With r2SCAN+rVV10, we obtain for titanium nitride (100) (Fm-3m) covered by tantalum disulfide (0001) (P6_3/mmc) a work of interfacial separation of 1.70 J/m2, a closest atomic contact across the interface of 2.56 Å and a contact potential Vc of 3.36 eV.

With DFT (r2SCAN), we obtain for Ba4LaTiNb3O15 [P3m1] an E_f of -3.3 eV per atom.

Calculations on Sr2TiPt4Ge3 [P-4m2] with DFT (r2SCAN) yield a density of states at the Fermi level of 0.46 per eV per atom.

Calculations on GdPd2Al3 [P6/mmm] with DFT (r2SCAN) yield a shortest Pd–Al bond length of 2.62 Å and a shortest Gd–Pd bond length of 3.11 Å.

Calculations on SrPtIn [P2_1/m] with DFT (r2SCAN) yield a Pt 5d orbital occupancy per atom of 9.3, an EF-referenced center of mass of the occupied Pt 5d partial DOS of -2.99 eV, an In 5s orbital occupancy per atom of 1.4, an EF-referenced center of mass of the occupied In 5s partial DOS of -5.59 eV, an In 5p orbital occupancy per atom of 2.3 and an EF-referenced center of mass of the occupied In 5p partial DOS of -2.67 eV.

Calculations on a substitutional hafnium impurity at the yttrium site (Hf_Y) in monoclinic Y2O3 (most favourable growth environment for this defect, position 4i, (x, y, z) = (0.47, 0, 0.19)) with r2SCAN with HSE06 band edges yield a formation energy in the +1 charge state with the Fermi level at the valence band maximum of -4.28 eV.

With hybrid DFT (HSE06), we obtain for K3PbMn2F9 [P-3m1] a max. abs. magnetic moment per Mn atom (within atomic spheres) of 4.21 μB.

With MACE-MPA-0 (machine-learned potential), we obtain for Ni7Pd9 [I4/mmm] a Hill-averaged shear modulus GH of 64.65 GPa, an aggregate Young's modulus Y (VRH) of 171.9 GPa, a C11 of 227.8 GPa, a C12 of 131.4 GPa, a C13 of 149.3 GPa and a C33 of 199.1 GPa.

With DFT (r2SCAN), we obtain for the complex formed by a substitutional fluorine impurity at the carbon site and a substitutional phosphorus impurity at the carbon site (F_C–P_C) in 4H-SiC (remark: at or just beyond a band edge in HSE06) an acceptor level (0/-) above Ev of 2.69 eV.

With DFT (r2SCAN), we obtain for Cr4N [I4_1md] a d ln μ/d ln V of the magnetic moment μ of 1.40 and an inverse volume compressibility of 117 GPa.

Calculations on p-type conduction in ABW-type CsAlSiO4 with HSE06 + SOC yield a thermoelectric power (TEP) at 300 K with doping of 1e+18 per cubic centimetre of 726 μV K⁻¹, a thermoelectric power (TEP) at 300 K with doping of 1e+19 per cubic centimetre of 528 μV K⁻¹, a thermoelectric power (TEP) at 300 K with doping of 1e+20 per cubic centimetre of 334 μV K⁻¹ and a thermoelectric power (TEP) at 300 K with doping of 1e+21 per cubic centimetre of 158 μV K⁻¹.

With DFT (r2SCAN), we obtain for NaLiS [P4/nmm] (at 300 K) a phononic part of the thermal conductivity for heat flow along the crystallographic a axis of 4.6 W/mK, a κL,b of 4.6 W/mK and a lattice thermal conductivity along [001] of 3.8 W/mK.

Calculations on Y2ScInO [P4/mmm] with r2SCAN+D3(BJ)-ATM yield a DOS within ~0.2 eV of EF of 0.682 states/eV per atom.

Calculations on the (010) surface of Cs2LiGaAs2 [Ibam] with r2SCAN+rVV10 yield a surface ionization energy (IE) calculated with a semilocal XC functional of 1.61 eV and a surface electron affinity at the semilocal level of 0.23 eV.

Calculations on a substitutional arsenic impurity at the bismuth site (As_Bi) in Hf2Ni2GaBi [Fdd2] (1 out of 4) with DFT-PBEsol yield a ΔE_sub of -1.2 eV.

Calculations on CsBrO3 [R3m] with r2SCAN + SOC yield a spin splitting ΔEVB of 4 meV, a valence-band linear Rashba/Dresselhaus spin-splitting coefficient of 0.08 eV Å, a spin-orbit-induced spin splitting in the conduction band of 7 meV and a spin-splitting coefficient α for conduction electrons of 0.16 eV Å.

Calculations on ZnSnS3 [R-3] with MACE-MPA-0+D3(BJ) (machine-learned potential) yield an E_f of -0.6 eV per atom.

With DFT (r2SCAN), we obtain for La3AuZn3 [Imm2] an average volume of lanthanum atoms by Bader partitioning of 26.0 Å3, an average volume of gold atoms by Bader partitioning of 27.9 Å3 and an average volume of zinc atoms by Bader partitioning of 23.9 Å3.

Calculations on Ba4Tc3O10 [I4/mmm] with DFT (r2SCAN) yield an effective mass of electrons of 0.41 mₑ.

Calculations on Ti5B6 [Cmmm] with DFT (r2SCAN) (remark: metallic, and in good metals electrons carry most of the heat) yield a Wiedemann–Franz electronic thermal conductivity at 300 K of 43 W/mK, a K/μ of 1.04, a compressional wave velocity of 10.6 km s⁻¹, a transverse elastic wave velocity vt of 6.89 km s⁻¹, a Debye sound velocity vD of 7.56 km s⁻¹, a characteristic Debye temperature Θ of 1044 K and a minimum lattice contribution to the thermal conductivity of 2.9 W/mK.

With r2SCAN + SOC, we obtain for CoSe [Pmmn] a magnetocrystalline anisotropy constant of 1.88 MJ/m³ and a MAE of 0.45 meV per magnetic atom.

With r2SCAN+U, we obtain for BaV4O9 [P2/c] a convex hull distance ΔE_hull of 7 meV per atom and a density ρ of 4.79 g/cc.

Calculations on electrons as charge carriers in tungstenite (WS2) [P6_3/mmc] with HSE06 + SOC yield a (PF/τ)_max (300 K) of 36 ×10¹⁰ W/(m K² s), a (PF/τ)_max (600 K) of 78 ×10¹⁰ W/(m K² s) and a (PF/τ)_max (900 K) of 110 ×10¹⁰ W/(m K² s).

Calculations on a vacancy on the sulfur sublattice (V_S) in Na6MgS4 [P6_3mc] (2b site (1/3, 2/3, 0.06)) with r2SCAN with HSE06 band edges (remark: further charges may be stable) yield a luminescence band width at 300 K for capture of a hole by the defect with charge +1 of 0.54 eV.